formula, space group, case, functional, Sommerfeld coefficient γ [mJ/(mol K²)]
Ni₂P₂Zr, I4/mmm, -, PBEsol+DMFT, 4.105
MoSe₈Ti₂V, Pmm2, -, PBEsol+DMFT, 10.42
O₁₂Ru₂Tb₃Y₂, C2/m, -, PBEsol+DMFT, 81.43
C₃Ta₂Ti, Immm, -, PBEsol+DMFT, 4.422
Sc2RuIn, P4/mmm, -, PBEsol+DMFT, 2.992
NiAu4, I4/m, "(110) surface, 4.5 Å film", PBEsol+DMFT, 16.975
MoNW, P4/nmm, constrained to the VMoN lattice, PBEsol+DMFT, 3.807
Mg₂NiS₄, Imma, -, PBEsol+DMFT, 5.243
Ni₃Pd, I4/mmm, -, PBEsol+DMFT, 104.36
AuNi₄Ti, F4̄3m, 10 GPa, PBEsol+DMFT, 12.996
CN₃Nb₃Ta, P4mm, -, PBEsol+DMFT, 8.232
Al₂GaV₃Zn₆, C2/m, "(001)-plane biaxial strain: -2.25%, cell clamped out of plane", PBEsol+DMFT, 12.82
As₂Ni₄P₂PdRh₃, Amm2, -, PBEsol+DMFT, 11.66
VAu, P4/nmm, on the lattice of TiAu, PBEsol+DMFT, 23.36
ordered ScMoSn₀.₇₅Ge₀.₂₅, I4mm, constrained to the Sc₄Nb₄Sn₃Ge lattice, PBEsol+DMFT, 5.328
Cr₂CuN, Pmmn, -, PBEsol+DMFT, 14.120
Al₄Ir₃Ti, P2/m, -, PBEsol+DMFT, 9.224
CoCu₄Pt, P3̄m1, "(101̄0) slab, film thickness 4.5 Å", PBEsol+DMFT, 72.78
Ge₃RuSr, I4mm, -, PBEsol+DMFT, 7.005
CrIr₂, Fmmm, -, PBEsol+DMFT, 7.803
NbPt₃, Pm3̄m, "(001) biaxial strain, ε = +0.5%", PBEsol+DMFT, 17.624
Pd₂PtTl, P4/mmm, "(001) biaxial strain, ε = +1.6%", PBEsol+DMFT, 6.216
HfN₂Nb₂V, Amm2, -, PBEsol+DMFT, 13.212
MoS₂Se₂Ti, P6̄m2, -, PBEsol+DMFT, 3.930